Simulation summary

Ag<sub>2</sub>Al<sub>2</sub>Te<sub>3</sub>Se (C2, monoclinic), V<sub>Ag</sub> defect, in the growth that favours it most by r2SCAN+rVV10 with HSE06 band edges → formation energy at the VBM for charge state 0 0.90 eV, formation energy at the VBM for charge state -1 0.96 eV
Ag2CuAlSe4 (I-4), +3.6% uniaxial strain along [001] by DFT (r2SCAN) → length of lattice vector a 5.740 Å, c-axis lattice parameter 11.58 Å, volumetric mass density 5.415 g/cm3, mean distance to the closest neighbouring atom 2.443 Å, d<sub>min</sub>(Ag–first shell) 2.596 Å, largest Ag–ligand distance in the first coordination shell 2.605 Å